Calculations on Au4Zn2AlSn (R-3m) with r2SCAN yield an average Bader volume of Au of 22.7 Å3, an average Bader volume of Zn of 12.3 Å3, an average Bader volume of Al of 6.5 Å3 and an average Bader volume of Sn of 21.5 Å3.
With r2SCAN, we obtain for TaWAl2 (Pm) an average Bader volume of Ta of 18.0 Å3, an average Bader volume of W of 23.0 Å3 and an average Bader volume of Al of 11.2 Å3.
With r2SCAN+U, we obtain for Ba<sub>2</sub>Cu<sub>5</sub>F<sub>14</sub> (C2/c, no. 15) an average Bader volume of Ba of 23.2 Å3, an average Bader volume of Cu of 9.1 Å3 and an average Bader volume of F of 13.2 Å3.
With r2SCAN+rVV10, we obtain for Rb<sub>2</sub>CdSnBr<sub>6</sub> (R-3, no. 148) an average Bader volume of Rb of 31.0 Å3, an average Bader volume of Cd of 16.9 Å3, an average Bader volume of Sn of 22.4 Å3 and an average Bader volume of Br of 40.4 Å3.